Computed values

InGaAs2 (R-3m) / r²SCAN / unit cell volume (hexagonal axes): 250.8 Å³ / number of formula units Z: 3 / volume per atom: 20.90 Å³
hafnium tantalum carbide HfTa2C (Amm2) / SevenNet-l3i5 (machine-learned potential) / unit cell volume (Z = 2): 129.8 Å³
sodium beryllium fluoride NaBe2F5 (Cc) / r²SCAN / unit cell volume (Z = 4): 391.7 Å³
chromium telluride CrTe5 (P2/m) / r²SCAN / unit cell volume (6 atoms): 180.8 Å³ / volume per atom: 30.14 Å³